Compound & Space group & System & Functional & Result \\
\hline
tetragonal GeTiY & P4/nmm & - & BEEF-vdW & DOS within ~0.4 eV of E$_F$ 1.067 states/eV per atom \\
monoclinic AsCd$_3$Cr$_9$S$_{15}$ & Pm & (110) surface plane & r2SCAN & surface energy per unit area 0.70 J m⁻² \\
monoclinic Mo$_2$O$_6$Zr & P2$_1$/c & - & r2SCAN & ΔH$_f$ -2.62 eV per atom \\
rhombohedral CaLi$_2$O$_6$Pu & R-3 & - & r2SCAN & distance to the convex hull 134 meV per atom; cohesive energy 4.90 eV per atom; mass per unit volume 5.17 g/cm3; ΔH$_f$ (incl. SOC) -2.430 eV per atom \\
trigonal Cu$_8$In$_3$Zr & P3m1 & - & r2SCAN & Zr 4d PDOS at E$_F$ (states/eV/Zr atom) 1.09; Cu 3d PDOS at E$_F$ (states/eV/Cu atom) 0.086; In 5s PDOS at E$_F$ (states/eV/In atom) 0.079; In 5p PDOS at E$_F$ (states/eV/In atom) 0.31 \\
hexagonal CoRu$_3$ & P-6m2 & - & phonons alone in PBEsol, with the spins held in order, at 300 K & mean free path of conduction electrons at 300 K limited by lattice vibrations alone 6.4 nm; phonon contribution to the electrical resistivity at 300 K 9.82 uOhm cm \\
tetragonal Pb$_3$Sr$_5$ & I4/mcm & - & r2SCAN & average Bader volume of Sr 25.1 Å3; average Bader volume of Pb 62.4 Å3 \\
orthorhombic BaBiMg$_2$Sb & Pnma & - & r2SCAN & mass per unit volume 5.27 g/cm3; E$_{compound}$ − E$_{competing}$ phases 37 meV per atom; cohesive energy 2.90 eV per atom \\
monoclinic Ca$_2$Mn$_2$Si$_4$O$_{11}$(OH)$_4$·2H$_2$O & C2 & - & HSE06 & max. abs. magnetic moment per Mn atom (within atomic spheres) 3.36 μB \\
cubic GaNiRhV & F-43m & - & r2SCAN with spin–orbit coupling & V orbital moment for magnetization along the a axis -0.008 μB; Ni orbital moment for magnetization along the a axis 0.035 μB; Rh orbital moment for magnetization along the a axis -0.006 μB \\
Ca2Cu4AsP3 & P-4m2 & - & r2SCAN & n(P 3p) per atom summed over filled states 4.3; occupied P 3p band center relative to the Fermi level -3.76 eV \\
Mg$_2$Si(110) [Fm-3m]/YPO$_4$(100) [I4$_1$/amd] interface & - & - & r2SCAN+rVV10 with HSE06 band edges & valence band offset E$_v$(Mg$_2$Si) − E$_v$(YPO$_4$) 4.76 eV; conduction band offset E$_c$(Mg$_2$Si) − E$_c$(YPO$_4$) -2.57 eV \\